First-principles data

Q: What does r²SCAN give for Ca2MgPt2Ga3 in Cm?
A: The volume of the conventional unit cell is 318.9 Å³ and the number of formula units Z is 2.